ordered RbTe0.5S0.5 (Pnma); r2SCAN+rVV10; Vzz at the Rb nucleus: -3.32 ×10²¹ V/m²; (Vxx − Vyy)/Vzz at the Rb site: 0.98; Rb NQCC (absolute value): 10.7 MHz; highest zero-field quadrupole resonance frequency of the Rb nuclei: 6.15 MHz; Vzz at the Te nucleus: 102 ×10²¹ V/m²; (Vxx − Vyy)/Vzz at the Te site: 0.00
Ba3YSe4 (Cmmm); r2SCAN+rVV10; Vzz at the Y nucleus: -1.81 ×10²¹ V/m²; (Vxx − Vyy)/Vzz at the Y site: 0.87
Y3Mg2AgAu2In (Amm2); r²SCAN; Vzz at the In nucleus: -6.21 ×10²¹ V/m²; (Vxx − Vyy)/Vzz at the In site: 0.70; In NQCC (absolute value): 116 MHz; highest zero-field quadrupole resonance frequency of the In nuclei: 18.5 MHz
RbCON4H (P-1); r²SCAN; Vzz at the Rb nucleus: -3.44 ×10²¹ V/m²; (Vxx − Vyy)/Vzz at the Rb site: 0.13; Rb NQCC (absolute value): 11.1 MHz; highest zero-field quadrupole resonance frequency of the Rb nuclei: 5.57 MHz; Vzz at the C nucleus: 1.71 ×10²¹ V/m²; (Vxx − Vyy)/Vzz at the C site: 1
Sc2RhAu6 (C2/m); r²SCAN; Vzz at the Sc nucleus: 0.75 ×10²¹ V/m²; (Vxx − Vyy)/Vzz at the Sc site: 0.28; Sc NQCC (absolute value): 3.97 MHz; highest zero-field quadrupole resonance frequency of the Sc nuclei: 0.845 MHz; Vzz at the Rh nucleus: -10.0 ×10²¹ V/m²; (Vxx − Vyy)/Vzz at the Rh site: 0.62
ordered Ge0.75Si0.25 (P-4m2); r²SCAN; Vzz at the Si nucleus: 0.111 ×10²¹ V/m²; (Vxx − Vyy)/Vzz at the Si site: 0.00
LuRh3B (Pm-3m); r²SCAN; Vzz at the Lu nucleus: 0.00 ×10²¹ V/m²; Vzz at the Rh nucleus: -3.29 ×10²¹ V/m²; (Vxx − Vyy)/Vzz at the Rh site: 0.00; Vzz at the B nucleus: 0.00 ×10²¹ V/m²
La2Pd3ZnAs4 (P-4m2); r²SCAN; Vzz at the La nucleus: -1.68 ×10²¹ V/m²; (Vxx − Vyy)/Vzz at the La site: 0.16; La NQCC (absolute value): 8.37 MHz; highest zero-field quadrupole resonance frequency of the La nuclei: 1.79 MHz; Vzz at the Zn nucleus: -0.94 ×10²¹ V/m²; (Vxx − Vyy)/Vzz at the Zn site: 0.00
Na4ScPu3S8 (R-3m); r²SCAN; Vzz at the Sc nucleus: 0.21 ×10²¹ V/m²; (Vxx − Vyy)/Vzz at the Sc site: 0.00; Sc NQCC (absolute value): 1.11 MHz; highest zero-field quadrupole resonance frequency of the Sc nuclei: 0.238 MHz
TlInZrBr6 (P-31c); r2SCAN+rVV10; Vzz at the Zr nucleus: 0.35 ×10²¹ V/m²; (Vxx − Vyy)/Vzz at the Zr site: 0.00; Zr NQCC (absolute value): 1.50 MHz; highest zero-field quadrupole resonance frequency of the Zr nuclei: 0.449 MHz; Vzz at the Br nucleus: 12.0 ×10²¹ V/m²; (Vxx − Vyy)/Vzz at the Br site: 0.98
RbAlF4 (P4/mmm); r²SCAN; Vzz at the Rb nucleus: 1.17 ×10²¹ V/m²; (Vxx − Vyy)/Vzz at the Rb site: 0.00; Rb NQCC (absolute value): 3.76 MHz; highest zero-field quadrupole resonance frequency of the Rb nuclei: 1.88 MHz; Vzz at the Al nucleus: -2.65 ×10²¹ V/m²; (Vxx − Vyy)/Vzz at the Al site: 0.00
Ni15ZnGe4 (P4/mmm); r²SCAN; Vzz at the Zn nucleus: 0.35 ×10²¹ V/m²; (Vxx − Vyy)/Vzz at the Zn site: 0.00; Zn NQCC (absolute value): 1.04 MHz; highest zero-field quadrupole resonance frequency of the Zn nuclei: 0.311 MHz
Ba2PdSn2 (C2/m); r²SCAN; Vzz at the Pd nucleus: -10.1 ×10²¹ V/m²; (Vxx − Vyy)/Vzz at the Pd site: 0.94; Pd NQCC (absolute value): 161 MHz; highest zero-field quadrupole resonance frequency of the Pd nuclei: 43.1 MHz
YNi2PaO6 (P21/c); r2SCAN+U; Vzz at the Y nucleus: 9.90 ×10²¹ V/m²; (Vxx − Vyy)/Vzz at the Y site: 0.53; Vzz at the Ni nucleus: 3.78 ×10²¹ V/m²; (Vxx − Vyy)/Vzz at the Ni site: 0.12; Ni NQCC (absolute value): 14.8 MHz; highest zero-field quadrupole resonance frequency of the Ni nuclei: 7.41 MHz
LaNiCuGa (R3m); r²SCAN; Vzz at the Ga nucleus: 9.70 ×10²¹ V/m²; (Vxx − Vyy)/Vzz at the Ga site: 0.00; Ga NQCC (absolute value): 40.1 MHz; highest zero-field quadrupole resonance frequency of the Ga nuclei: 20.1 MHz
NiRh2O4 (I41/amd); r2SCAN+U; Vzz at the Ni nucleus: -5.91 ×10²¹ V/m²; (Vxx − Vyy)/Vzz at the Ni site: 0.25; Ni NQCC (absolute value): 23.1 MHz; highest zero-field quadrupole resonance frequency of the Ni nuclei: 11.7 MHz; Vzz at the Rh nucleus: -2.88 ×10²¹ V/m²; (Vxx − Vyy)/Vzz at the Rh site: 0.42
KBaBiO4 (I4mm); r²SCAN; Vzz at the K nucleus: -0.37 ×10²¹ V/m²; (Vxx − Vyy)/Vzz at the K site: 0.00; K NQCC (absolute value): 0.541 MHz; highest zero-field quadrupole resonance frequency of the K nuclei: 0.271 MHz; Vzz at the Ba nucleus: -6.50 ×10²¹ V/m²; (Vxx − Vyy)/Vzz at the Ba site: 0.00
Ni6GaSn (P4/mmm); r²SCAN; Vzz at the Ga nucleus: -0.26 ×10²¹ V/m²; (Vxx − Vyy)/Vzz at the Ga site: 0.00; Ga NQCC (absolute value): 1.07 MHz; highest zero-field quadrupole resonance frequency of the Ga nuclei: 0.537 MHz; Vzz at the Sn nucleus: 2.51 ×10²¹ V/m²; (Vxx − Vyy)/Vzz at the Sn site: 0.00
AuSn2 (Pnnm); r²SCAN; Vzz at the Sn nucleus: 9.93 ×10²¹ V/m²; (Vxx − Vyy)/Vzz at the Sn site: 0.80
ordered InSe0.5S0.5 (P3m1); r2SCAN+rVV10; Vzz at the Se nucleus: -6.35 ×10²¹ V/m²; (Vxx − Vyy)/Vzz at the Se site: 0.00; Vzz at the S nucleus: 11.1 ×10²¹ V/m²; (Vxx − Vyy)/Vzz at the S site: 0.00; S NQCC (absolute value): 18.7 MHz; highest zero-field quadrupole resonance frequency of the S nuclei: 9.34 MHz
TiAlGe (Cmcm); r²SCAN; Vzz at the Ti nucleus: -2.76 ×10²¹ V/m²; (Vxx − Vyy)/Vzz at the Ti site: 0.73; Ti NQCC (absolute value): 16.5 MHz; highest zero-field quadrupole resonance frequency of the Ti nuclei: 3.33 MHz; Vzz at the Al nucleus: 0.88 ×10²¹ V/m²; (Vxx − Vyy)/Vzz at the Al site: 0.22
Sc2NiCu6 (C2/m); r²SCAN; Vzz at the Sc nucleus: 1.85 ×10²¹ V/m²; (Vxx − Vyy)/Vzz at the Sc site: 0.15; Sc NQCC (absolute value): 9.85 MHz; highest zero-field quadrupole resonance frequency of the Sc nuclei: 2.11 MHz; Vzz at the Ni nucleus: -6.19 ×10²¹ V/m²; (Vxx − Vyy)/Vzz at the Ni site: 0.05
LaPd2Al2 (P4/nmm); r²SCAN; Vzz at the La nucleus: 4.00 ×10²¹ V/m²; (Vxx − Vyy)/Vzz at the La site: 0.00; La NQCC (absolute value): 19.9 MHz; highest zero-field quadrupole resonance frequency of the La nuclei: 4.27 MHz
EuLuPd2 (P4/mmm); r²SCAN; Vzz at the Eu nucleus: -9.48 ×10²¹ V/m²; (Vxx − Vyy)/Vzz at the Eu site: 0.00; Eu NQCC (absolute value): 207 MHz; highest zero-field quadrupole resonance frequency of the Eu nuclei: 62.1 MHz; Vzz at the Lu nucleus: 8.22 ×10²¹ V/m²; (Vxx − Vyy)/Vzz at the Lu site: 0.00
Rh2PdIn4 (I4/mmm); r²SCAN; Vzz at the Rh nucleus: 2.31 ×10²¹ V/m²; (Vxx − Vyy)/Vzz at the Rh site: 0.30; Vzz at the Pd nucleus: 5.00 ×10²¹ V/m²; (Vxx − Vyy)/Vzz at the Pd site: 0.00; Pd NQCC (absolute value): 79.7 MHz; highest zero-field quadrupole resonance frequency of the Pd nuclei: 23.9 MHz
Ba2YAlO5 (P21/c); r²SCAN; Vzz at the Y nucleus: 10.1 ×10²¹ V/m²; (Vxx − Vyy)/Vzz at the Y site: 0.28; Vzz at the Al nucleus: -1.16 ×10²¹ V/m²; (Vxx − Vyy)/Vzz at the Al site: 0.57; Al NQCC (absolute value): 4.10 MHz; highest zero-field quadrupole resonance frequency of the Al nuclei: 1.16 MHz
LaTaIr2Al (I-4m2); r²SCAN; Vzz at the La nucleus: 9.97 ×10²¹ V/m²; (Vxx − Vyy)/Vzz at the La site: 0.00; La NQCC (absolute value): 49.6 MHz; highest zero-field quadrupole resonance frequency of the La nuclei: 10.6 MHz; Vzz at the Ta nucleus: 10.3 ×10²¹ V/m²; (Vxx − Vyy)/Vzz at the Ta site: 0.00
K3Ca(PO4)2 (C2/m); r²SCAN; Vzz at the Ca nucleus: 0.95 ×10²¹ V/m²; (Vxx − Vyy)/Vzz at the Ca site: 0.61; Ca NQCC (absolute value): 0.936 MHz; highest zero-field quadrupole resonance frequency of the Ca nuclei: 0.193 MHz; Vzz at the P nucleus: 0.69 ×10²¹ V/m²; (Vxx − Vyy)/Vzz at the P site: 0.14
LaPd2Zn9 (I41/amd); r²SCAN; Vzz at the La nucleus: -1.33 ×10²¹ V/m²; (Vxx − Vyy)/Vzz at the La site: 0.00; La NQCC (absolute value): 6.61 MHz; highest zero-field quadrupole resonance frequency of the La nuclei: 1.42 MHz; Vzz at the Pd nucleus: 3.59 ×10²¹ V/m²; (Vxx − Vyy)/Vzz at the Pd site: 0.71
Ni2Rh4IrPt2 (C2/m); r²SCAN; Vzz at the Ni nucleus: 0.93 ×10²¹ V/m²; Ni NQCC (absolute value): 3.66 MHz; highest zero-field quadrupole resonance frequency of the Ni nuclei: 1.83 MHz
Hf2ZrZn6 (P6/mmm); r²SCAN; Vzz at the Hf nucleus: -29.9 ×10²¹ V/m²; (Vxx − Vyy)/Vzz at the Hf site: 0.00; Hf NQCC (absolute value): 2437 MHz; highest zero-field quadrupole resonance frequency of the Hf nuclei: 522 MHz; Vzz at the Zr nucleus: -12.0 ×10²¹ V/m²; (Vxx − Vyy)/Vzz at the Zr site: 0.00
MgHfWO6 (P42nm); r²SCAN; Vzz at the Mg nucleus: 0.40 ×10²¹ V/m²; (Vxx − Vyy)/Vzz at the Mg site: 0.64; Mg NQCC (absolute value): 1.92 MHz; highest zero-field quadrupole resonance frequency of the Mg nuclei: 0.540 MHz; Vzz at the Hf nucleus: 11.8 ×10²¹ V/m²; (Vxx − Vyy)/Vzz at the Hf site: 0.09